MnSnGe in I4mm was studied in PBEsol, where its cell volume equals 103.1 Å³, its number of atoms in the cell equals 6 and its volume per atom equals 17.19 Å³.
Rb3PO3S in R3c was studied in r2SCAN, where its unit cell volume (hexagonal axes, Z = 6) equals 1110 Å³.
NiCu2Al in P2/m was studied in optB88-vdW, where its volume of the conventional unit cell equals 48.54 Å³ and its number of atoms in the cell equals 4.
scheelite-type YVO4 was studied in B3LYP, where its unit cell volume (24 atoms) equals 289.9 Å³.
LaYTa2O8 in C2 was studied in HSE06, where its unit cell volume equals 311.6 Å³ and its number of atoms in the cell equals 24.
Within SCAN+rVV10, Y2SbO2 in I4/mmm is found to have a unit cell volume of 193.6 Å³, a number of atoms in the cell of 10 and a volume per atom of 19.36 Å³.
Within PBE, NaNbO2S in P4/mmm is found to have a unit cell volume (5 atoms) of 78.59 Å³.
Nb5Pd in Cmmm was studied in PBEsol, where its unit-cell volume equals 203.7 Å³ and its number of atoms in the cell equals 12.
Hf5CAs4 in R-3m was studied in MACE-MPA-0 (machine-learned potential), where its unit cell volume (hexagonal axes) equals 542.9 Å³ and its number of atoms in the cell equals 30.
Lu2PN2 in I4/mmm was studied in LDA, where its cell volume equals 147.4 Å³ and its number of formula units Z equals 2.
Within rigid-ion Morse (force field), cubic SrSnO3 in Pm-3m is found to have a unit cell volume (5 atoms) of 67.32 Å³.
MgCd3SeS3 in R3m was studied in MACE-MPA-0 (machine-learned potential), where its cell volume (hexagonal axes, 24 atoms) equals 634.7 Å³.
Pb2Hf7O16 in R-3 was studied in r2SCAN, where its unit-cell volume (hexagonal axes) equals 939.3 Å³ and its number of atoms in the cell equals 75.
Within PBEsol, Li2CdTiO4 in I-4 is found to have a volume of the unit cell (16 atoms) of 193.5 Å³.
Within vdW-DF-cx, WO2I2 in I4/mmm is found to have a conventional cell volume of 243.3 Å³ and a number of atoms in the cell of 10.
AlOBr in Pmmn was studied in rev-vdW-DF2, where its volume of the unit cell equals 100.1 Å³ and its number of atoms in the cell equals 6.
MoPt2Si3 in Pmc21 was studied in PET-OMat-S (machine-learned potential), where its cell volume V equals 179.9 Å³ and its number of formula units Z equals 2.
PdIn in Pm-3m was studied in r2SCAN+D4, where its unit-cell volume (2 atoms) equals 34.54 Å³.
WMo2Ru in Fm-3m was studied in PET-OMAD-S (machine-learned potential), where its cell volume V (Z = 4) equals 240.7 Å³.
Within PBEsol, ULa2O6 in P-3m1 is found to have a unit cell volume (Z = 1) of 127.6 Å³.
In3GaP4 in P-43m was studied in r2SCAN, where its volume of the conventional unit cell equals 194.1 Å³ and its number of formula units Z equals 1.
Within MACE-MPA-0 (machine-learned potential), LiWO3 in Pm-3m is found to have a cell volume V (5 atoms) of 61.60 Å³.
Within r2SCAN, PdAu3N in Pm-3m is found to have a conventional cell volume of 78.53 Å³ and a number of atoms in the cell of 5.
Within PBEsol, P2O5 in Fdd2 is found to have a unit cell volume of 721.1 Å³ and a number of atoms in the cell of 56.